{"compound": "Ca8P5Se", "space_group": "I-4", "method": "DFT (r2SCAN)", "energy above the convex hull [meV atom⁻¹]": 32, "atomisation energy per atom [eV per atom]": 4.03, "total density of states (TDOS) at E_F [per eV per atom]": 0.48, "Sommerfeld parameter γ from the bare DOS at E_F [mJ/(mol K²)]": 15.8, "crystal density [g/cm^3]": 2.76}